{"compound": "Hg2GeSe2S2", "space_group": "P21", "method": "hybrid DFT (HSE06)", "calculated bandgap [eV]": 1.59}
{"compound": "TlRa₂TaO₆", "space_group": "Fm3̄m, #225", "method": "DFT (r2SCAN)", "formation energy from the elements [eV per atom]": -2.61}
{"compound": "Pb₂HfRuO₆", "space_group": "I4/m, #87", "method": "revTPSS", "magnetization M [μ_B/atom]": 0.20}
{"compound": "CoCl₂·2H₂O", "space_group": "C2/m, #12", "method": "r²SCAN+rVV10", "density ρ [g/cc]": 2.63, "decomposition energy ΔE_d (compound minus competing phases) [meV/atom]": 1, "cohesion energy [eV per atom]": 3.60, "experimental value": "density 2.48 g/cm³"}
{"compound": "BaZn(CO₃)₂", "space_group": "R3̄c, #167", "method": "r²SCANh", "calculated smallest direct gap [eV]": 5.65, "density ρ [g/cc]": 4.34, "decomposition energy ΔE_d (compound minus competing phases) [meV/atom]": 22}
{"compound": "Na₃Au(CO₃)₂", "space_group": "C2/m, #12", "method": "DFT (r2SCAN)", "average volume per atom [Å³/atom]": 13.7}
{"compound": "Na₂HgGeO₄", "space_group": "I4̄, #82", "method": "DFT (r2SCAN)", "average volume per atom [Å³/atom]": 14.8}
{"compound": "Ir₃Si", "space_group": "Pm3̄m, #221", "method": "DFT (PBEsol)", "density ρ [g/cc]": 18.43, "mean nearest-neighbour distance [Å]": 2.681, "a [Å]": 3.791, "mean distance between the iridium site and the 12 closest atoms [Å]": 2.681, "experimental value": "Ir3Si (I4/mcm): density 18.511 g/cm³ (X-ray)"}
{"compound": "Na₂Cu₂IrO₆", "space_group": "C2/m, #12", "method": "DFT (r2SCAN)", "maximum magnetic moment on an individual atom [μ_B]": 0.85, "net magnetization [T]": 0.00, "lowest energy among non-FM spin configurations, referenced to FM [meV per magnetic atom]": -26.7}
{"compound": "Li₂ClF₃", "space_group": "C2/m, #12", "method": "r²SCAN+rVV10", "pressure coefficient of the mean refractive index [10⁻³ per GPa]": 8.52, "highest AO figure of merit for longitudinal acoustic waves [10⁻¹⁵ s³/kg]": 4.39, "max. Brillouin FOM (n⁷p²/ρv) [10⁻⁹ m² s/kg]": 521.9}
{"compound": "NbSSe", "space_group": "R3m, #160", "system": "two-dimensional crystal, 1 layer", "method": "PBE+D3(BJ)", "cleaving energy [J m⁻²]": 0.58}
{"compound": "platinum disulfide", "system": "two-dimensional crystal, two layers, turned 180°, S over S", "method": "PBE+D3(BJ)", "adhesion energy between the two layers [J m⁻²]": 0.261}
{"compound": "GeSb₂Se₄", "space_group": "R3̄m, #166", "method": "r²SCAN+rVV10", "density ρ [g/cc]": 5.85, "decomposition energy ΔE_d (compound minus competing phases) [meV/atom]": 30, "cohesion energy [eV per atom]": 3.17}
{"compound": "Al₅GaP₃As₃", "space_group": "Cm, #8", "method": "DFT (PBEsol)", "average distance between Al and its 4 nearest neighbours [Å]": 2.412, "average distance between Ga and its 4 nearest neighbours [Å]": 2.406}
{"compound": "nitrogen-doped Cu₂O with a dopant concentration of 10^18 cm⁻³, annealed at 400 °C after growth at 1100 °C, an anion share of 0.2 and a hydrogen partial pressure of 10^−2 bar", "method": "VASP (PBEsol)", "remark": "hydrogen from H2 or its compound with the anion, whichever gives it the lower chemical potential", "log₁₀ of the valence-band hole concentration in cm⁻³": 20.68, "acceptor ionisation energy [eV]": 0.145, "thermodynamic supersaturation [eV]": 0.224}
{"compound": "WSiC2", "space_group": "P3m1", "method": "PET-OMAD-S (machine-learned potential)", "minimum optical phonon frequency ω_min at the Γ point (imaginary modes negative) [1/cm]": 120.3}